{"formula": "C₃H₄BrN₃O₃Pb", "sg": "Pna2₁", "xc": "r2SCAN+rVV10 shifted to the HSE06 gap", "long-wavelength index of refraction": 1.86, "electronic contribution to the dielectric constant": 3.47, "RI at 589 nm": 1.91, "birefringence in the long-wavelength limit": 0.081, "589 nm birefringence": 0.091, "Abbe no.": 28}
{"formula": "wolframite-type MnMoO4", "sg": "P2/c", "xc": "r2SCAN+U shifted to the HSE06 gap", "long-wavelength index of refraction": 2.48, "electronic contribution to the dielectric constant": 6.17, "RI at 589 nm": 2.72, "birefringence in the long-wavelength limit": 0.273, "589 nm birefringence": 0.372, "direct-transition absorption onset at α = 1 × 10⁴ cm⁻¹ [eV]": 2.69, "expt.": "MnMoO4 (C2/m): refractive index 2.11 (mean index, strongly birefringent)"}
{"formula": "Na4TlRh3O8", "sg": "R-3m", "xc": "r2SCAN shifted to the HSE06 gap", "long-wavelength index of refraction": 2.27, "electronic contribution to the dielectric constant": 5.15, "RI at 589 nm": 2.38, "birefringence in the long-wavelength limit": 0.333, "589 nm birefringence": 0.402, "Abbe no.": 14}
{"formula": "Br8 Ga2 In1", "sg": "C2/m", "xc": "r2SCAN+rVV10 shifted to the HSE06 gap", "long-wavelength index of refraction": 2.22, "electronic contribution to the dielectric constant": 4.91, "RI at 589 nm": 2.02, "birefringence in the long-wavelength limit": 0.389, "589 nm birefringence": 0.197, "direct-transition absorption onset at α = 1 × 10⁴ cm⁻¹ [eV]": 0.97}
{"formula": "Al1 Br6 Ir1", "sg": "C2", "xc": "r2SCAN+rVV10 shifted to the HSE06 gap", "long-wavelength index of refraction": 2.14, "electronic contribution to the dielectric constant": 4.56, "RI at 589 nm": 2.22, "birefringence in the long-wavelength limit": 0.103, "589 nm birefringence": 0.129, "Abbe no.": 17}
{"formula": "At1 O3 Tl1", "sg": "R3m", "xc": "r2SCAN shifted to the HSE06 gap", "long-wavelength index of refraction": 2.46, "electronic contribution to the dielectric constant": 6.04, "RI at 589 nm": 2.65, "birefringence in the long-wavelength limit": 0.157, "589 nm birefringence": 0.226, "direct-transition absorption onset at α = 1 × 10⁴ cm⁻¹ [eV]": 2.48}
{"formula": "Ba1 Na1 O6 Tb1 W1", "sg": "F4̄3m", "xc": "r2SCAN shifted to the HSE06 gap", "remark": "4f levels left out", "long-wavelength index of refraction": 2.04, "electronic contribution to the dielectric constant": 4.16, "RI at 589 nm": 2.10, "Abbe no.": 24, "direct-transition absorption onset at α = 1 × 10⁴ cm⁻¹ [eV]": 4.36, "calculated absorption onset energy minus bandgap [eV]": 0.45}
{"formula": "Np1 O6 Te1 Tl1", "sg": "P1", "xc": "r2SCAN shifted to the HSE06 gap", "long-wavelength index of refraction": 2.04, "electronic contribution to the dielectric constant": 4.16, "RI at 589 nm": 2.13, "birefringence in the long-wavelength limit": 0.255, "589 nm birefringence": 0.315, "direct-transition absorption onset at α = 1 × 10⁴ cm⁻¹ [eV]": 2.70}
{"formula": "C₂H₁₀MoN₂O₁₀S₂", "sg": "C2/c", "xc": "r2SCAN+U+rVV10 shifted to the HSE06 gap", "long-wavelength index of refraction": 1.75, "electronic contribution to the dielectric constant": 3.06, "RI at 589 nm": 1.78, "birefringence in the long-wavelength limit": 0.094, "589 nm birefringence": 0.104, "Abbe no.": 36}
{"formula": "Hf1 Li4 O6 V1", "sg": "C2", "xc": "r2SCAN+U shifted to the HSE06 gap", "long-wavelength index of refraction": 1.97, "electronic contribution to the dielectric constant": 3.89, "RI at 589 nm": 2.02, "birefringence in the long-wavelength limit": 0.157, "589 nm birefringence": 0.179, "Abbe no.": 27}
{"formula": "C₁₄H₁₆BrNO₄", "sg": "P2₁", "xc": "r2SCAN+rVV10 shifted to the HSE06 gap", "long-wavelength index of refraction": 1.78, "electronic contribution to the dielectric constant": 3.16, "RI at 589 nm": 1.85, "birefringence in the long-wavelength limit": 0.234, "589 nm birefringence": 0.308, "Abbe no.": 12}
{"formula": "Cl6 Cs2 U1", "sg": "P3̄m1", "xc": "r2SCAN+U shifted to the HSE06 gap", "long-wavelength index of refraction": 1.70, "electronic contribution to the dielectric constant": 2.91, "RI at 589 nm": 1.73, "birefringence in the long-wavelength limit": 0.021, "589 nm birefringence": 0.024, "Abbe no.": 38}
{"formula": "O24 P6 V3 W1", "sg": "P1", "xc": "r2SCAN+U shifted to the HSE06 gap", "long-wavelength index of refraction": 1.89, "electronic contribution to the dielectric constant": 3.59, "RI at 589 nm": 1.99, "birefringence in the long-wavelength limit": 0.046, "589 nm birefringence": 0.052, "direct-transition absorption onset at α = 1 × 10⁴ cm⁻¹ [eV]": 2.75}
{"formula": "C₁₃H₁₃BrO₃", "sg": "Cc", "xc": "r2SCAN+rVV10 shifted to the HSE06 gap", "long-wavelength index of refraction": 1.74, "electronic contribution to the dielectric constant": 3.02, "RI at 589 nm": 1.77, "birefringence in the long-wavelength limit": 0.071, "589 nm birefringence": 0.078, "Abbe no.": 31}
{"formula": "Be1 Te4 Zn3", "sg": "P4̄3m", "xc": "r2SCAN shifted to the HSE06 gap + spin-orbit coupling", "long-wavelength index of refraction": 2.69, "electronic contribution to the dielectric constant": 7.26, "RI at 589 nm": 2.93, "direct-transition absorption onset at α = 1 × 10⁴ cm⁻¹ [eV]": 2.62, "calculated absorption onset energy minus bandgap [eV]": 0.11, "direct-transition absorption onset at α = 10 × 10⁴ cm⁻¹ [eV]": 3.39}
{"formula": "B3 H12 Y1", "sg": "Fm3̄c", "xc": "r2SCAN shifted to the HSE06 gap", "long-wavelength index of refraction": 1.62, "electronic contribution to the dielectric constant": 2.64, "RI at 589 nm": 1.65, "Abbe no.": 34, "direct-transition absorption onset at α = 1 × 10⁴ cm⁻¹ [eV]": 5.89, "calculated absorption onset energy minus bandgap [eV]": 0.00}